Calculated properties

Calculations on a F-for-O substitution (F$_{\mathrm{O}}$) in holmium tantalate (C2/c) (Wyckoff site 8f, x = 0.16, y = 0.29, z = 0.66, optimal growth conditions for forming this defect) with r²SCAN with HSE06 band edges yield a formation energy with Fermi level in mid gap of -0.56 eV.
Calculations on weberite-type Nd$_{3}$NbO$_{7}$ (Pnma) (for T = 300 K) with r2SCAN yield a lattice thermal conductivity (a) of 3.0 W/(m K), a lattice thermal conductivity (b) of 2.5 W/(m K) and a lattice thermal conductivity (c) of 2.2 W/(m K).
Calculations on CsKPb2Cl6 (R3) with r²SCAN+rVV10 yield an energy above hull of 42 meV/atom, a cohesive energy of 3.36 eV/atom, a density of 3.94 g/cm³ and a formation energy with spin-orbit coupling of -1.722 eV/atom.
With r²SCAN+rVV10, we obtain for Na$_{3}$MnNp$_{2}$Te$_{6}$ (C2/m) a resistivity times mean free path along worst axis of 714 ×10⁻¹⁶ Ω m² and a spin polarisation of current of 100 %.
With HSE06, we obtain for Sr$_{2}$CaBN$_{3}$ (P4/mmm) a calculated smallest direct gap of 1.748 eV.
Calculations on Na$_{6}$CrCl$_{8}$ (I4/mmm) with HSE06 yield a calculated least direct gap of 3.23 eV.
With r²SCAN+U, we obtain for huntite-type neodymium ferroborate (01$\bar{1}$2) (top layer half a layer of O, then FeB, half a layer of O and O, from the bulk band edges) (remark: 4f levels left out) a surface electron affinity of 4.05 eV.
With r2SCAN, we obtain for Ba$_{2}$Mg$_{3}$ZnGe$_{4}$ (P$\bar{4}$m2) an absorption of a small sphere in water (400 to 700 nm) of 11 μm²/μm³ and an absorption of a small sphere in water (700 to 1350 nm) of 9.0 μm²/μm³.